Calculated properties

Formula  Symmetry  Case  Method  Remark  Formation energy for EF in the middle of the band gap [eV]
ordered Sr₀.₅Ca₀.₅O  I4₁/amd  cobalt on the calcium site (Co_Ca), optimal growth conditions for forming the defect  r2SCAN with HSE06 band edges  -  0.95
Ba₃Sr₃Sb₂N₂  P6₃/mmc  carbon on the antimony site (C_Sb), 2a position (0, 0, 0), optimal growth conditions for forming this defect  r2SCAN+rVV10 with HSE06 band edges  -  3.49
BaSi₆N₈  Imm2  sulfur on the nitrogen site (S_N), growth environment most conducive to this defect, lattice site 4c (0.22, 0, 0.54)  r2SCAN with HSE06 band edges  -  2.42
bismuth tantalum oxide BiTaO₄  Pnna  fluorine on the oxygen site (F_O), 8e site, x = 0.14, y = 0.7, z = 0.01, in the growth limit that most favours the defect  r2SCAN with HSE06 band edges  further charges may be stable  -0.62
cesium praseodymium sulfide CsPrS₂  R3̄m  phosphorus on the sulfur site (P_S), optimal growth conditions for forming the defect  r2SCAN+rVV10 with HSE06 band edges  further charges may be stable  1.48
barium titanium antimonide Ba₄TiSb₄  P4₂/nmc  potassium on the barium site (K_Ba), optimal growth conditions for forming the defect  r2SCAN+rVV10 with HSE06 band edges  -  0.35
CuAl₃As₂Se₂  P4̄m2  copper vacancy (V_Cu), optimal growth conditions for forming the defect  r2SCAN with HSE06 band edges  -  0.03
yttrium scandium nitride YSc₂N₃  P3̄m1  native nitrogen interstitial (Nᵢ), optimal growth conditions for forming the defect  r2SCAN with HSE06 band edges  further charges may be stable  4.42